crystal  space group  theory  result
ZrAuIn2  P4/mmm  SCAN  unit-cell volume (Z = 1) 80.64 Å³
Al2PAs  P3m1  revTPSS  volume of the conventional unit cell 86.99 Å³; number of formula units Z 1
FeVMoO7  R3  PBE+U  cell volume V (hexagonal axes) 565.8 Å³; number of formula units Z 3
Ag15InSn7TcSe8S16  P1  r2SCAN+rVV10  unit cell volume (Z = 1) 1193 Å³
VIrGe  P-42m  PBEsol  unit cell volume (Z = 4) 195.5 Å³; volume per atom 16.29 Å³
Nb3Co2RuSi3  P3m1  SevenNet-l3i5 (machine-learned potential)  cell volume V (Z = 1) 141.9 Å³
PdPt3Pb4  P-3m1  r2SCAN  conventional cell volume (8 atoms) 177.8 Å³; volume per atom 22.23 Å³
hcp Pd  P63/mmc  vdW-DF3-opt1  unit cell volume 29.72 Å³; number of atoms in the cell 2
O1-NiO2  P-3m1  LDA  cell volume 26.74 Å³; number of atoms in the cell 3
CaMg7Si4  P-43m  r2SCAN  cell volume (Z = 1) 268.2 Å³
Rb2HfFBr5  I4mm  r2SCAN  conventional cell volume 601.5 Å³; number of atoms in the cell 18
HfTi2GeO8  Imm2  MACE-MPA-0+D3(BJ) (machine-learned potential)  cell volume 258.3 Å³; number of formula units Z 2
VS2  R3m  rVV10  unit cell volume (hexagonal axes, 9 atoms) 160.3 Å³
TiNbV2N4  P3m1  PBEsol  unit cell volume (Z = 1) 86.12 Å³
CdIn2Se4  P-42m  r2SCAN+rVV10  unit cell volume (Z = 1) 200.1 Å³
KCrVO4  Pmmn  PBE+U  unit-cell volume 397.6 Å³; number of formula units Z 4
pyrochlore Lu2Ti2O7  Fd-3m  r2SCAN  volume of the conventional unit cell (Z = 8) 999.7 Å³; volume per atom 11.36 Å³
ordered Hg0.5Cd0.5Te  P6_3mc  MACE-MPA-0 (machine-learned potential)  cell volume V (8 atoms) 295.3 Å³
ZrNb  P4/mmm  r2SCAN  cell volume 206.5 Å³; number of atoms in the cell 10
KMgNiO6I  P312  PBEsol  unit cell volume (Z = 1) 150.2 Å³; volume per atom 15.02 Å³
VTaGeSi3  P4mm  PBEsol  unit cell volume 83.51 Å³; number of formula units Z 1
In2ScBN4  Cm  PBEsol  cell volume (16 atoms) 199.5 Å³
WIrCoNi  Pmmm  TPSS  unit cell volume (4 atoms) 50.29 Å³; volume per atom 12.57 Å³
TaS2Cl2  C2/m  r2SCAN+rVV10  conventional cell volume 503.8 Å³; number of atoms in the cell 20; volume per atom 25.19 Å³
Sc2Pt5In4  P3m1  r2SCAN  unit cell volume 412.5 Å³; number of atoms in the cell 22
PdIn  Pm-3m  r2SCAN  unit cell volume 34.86 Å³; number of atoms in the cell 2
NaLiB2O4  I-4  PET-MAD-S 1.6 (machine-learned potential)  unit cell volume 377.7 Å³; number of formula units Z 6
Rb2AsOF5  I4mm  LDA  cell volume V 280.7 Å³; number of formula units Z 2
Cd3HgSTe3  R3m  PET-OMAD-S (machine-learned potential)  conventional cell volume (hexagonal axes) 763.2 Å³; number of formula units Z 3
HfSnO4  C2/m  SevenNet-l3i5 (machine-learned potential)  unit cell volume (24 atoms) 340.8 Å³
LaNi2PN  Cmcm  PBEsol  unit-cell volume (20 atoms) 267.2 Å³; volume per atom 13.36 Å³
SrS  R3m  HSE06  volume of the unit cell (hexagonal axes) 332.5 Å³; number of atoms in the cell 12